Computed values

Formula & Space group & Case & Functional & Remark & Result \\
\hline
Y4TiO4Se4 & C2/m & electrons & HSE06 + SOC & - & S (600 K, doping 1e+18 cm⁻³) -628 μV K⁻¹; S (600 K, doping 1e+19 cm⁻³) -429 μV K⁻¹; S (600 K, doping 1e+20 cm⁻³) -231 μV K⁻¹; S (600 K, doping 1e+21 cm⁻³) -27 μV K⁻¹ \\
ordered Mg$_{0.5}$Hg$_{0.5}$Se$_{0.5}$S$_{0.5}$ & R3m & holes & r2SCAN + SOC & The undoped crystal's own electrons and holes change the coefficient by 10 μV/K or more up to 10¹⁸ per cm³ at 900 K, and the second set's often at heavier doping and lower temperature too. Those values hang on the gap, and on giving electrons and holes the same relaxation time. r2SCAN usually makes a gap too narrow. HSE06 gives these bands a gap of 1.12 eV & S (600 K, doping 1e+18 cm⁻³) 590 μV K⁻¹; S (600 K, doping 1e+19 cm⁻³) 397 μV K⁻¹; S (600 K, doping 1e+20 cm⁻³) 218 μV K⁻¹; S (600 K, doping 1e+21 cm⁻³) 91 μV K⁻¹ \\
Ta$_2$Ni$_3$S$_8$ & Pbam & holes & r2SCAN + SOC & The undoped crystal's own electrons and holes change the coefficient by 10 μV/K or more up to 10¹⁹ per cm³ at 600 K and up to 10²⁰ at 900 K, and the second set's often at heavier doping and lower temperature too. Those values, of which some even have their sign reversed, hang on the gap, and on giving electrons and holes the same relaxation time. r2SCAN usually makes a gap too narrow & S (600 K, doping 1e+18 cm⁻³) 89 μV K⁻¹; S (600 K, doping 1e+19 cm⁻³) 528 μV K⁻¹; S (600 K, doping 1e+20 cm⁻³) 346 μV K⁻¹; S (600 K, doping 1e+21 cm⁻³) 158 μV K⁻¹ \\
BaCuSi$_2$P$_3$ & P2$_1$/m & electrons & HSE06 + SOC & - & S (600 K, doping 1e+18 cm⁻³) -497 μV K⁻¹; S (600 K, doping 1e+19 cm⁻³) -301 μV K⁻¹; S (600 K, doping 1e+20 cm⁻³) -121 μV K⁻¹ \\
ZnC4N2H4I2 & P21/m & electrons & HSE06 + SOC & - & S (600 K, doping 1e+18 cm⁻³) -730 μV K⁻¹; S (600 K, doping 1e+19 cm⁻³) -531 μV K⁻¹; S (600 K, doping 1e+20 cm⁻³) -333 μV K⁻¹; S (600 K, doping 1e+21 cm⁻³) -134 μV K⁻¹ \\
LiMg$_2$Tl & Fm$\bar{3}$m & holes & HSE06 + SOC & - & S (600 K, doping 1e+18 cm⁻³) -12 μV K⁻¹; S (600 K, doping 1e+19 cm⁻³) -12 μV K⁻¹; S (600 K, doping 1e+20 cm⁻³) -12 μV K⁻¹; S (600 K, doping 1e+21 cm⁻³) -2 μV K⁻¹ \\